## Zr4TiCu in #123
r²SCAN results
conventional cell volume: 122.9 Å³
number of atoms in the cell: 6
volume per atom: 20.49 Å³

## NbSiC2 in P3m1
PET-OMat-S (machine-learned potential) results
conventional cell volume (Z = 3): 149.4 Å³
volume per atom: 12.45 Å³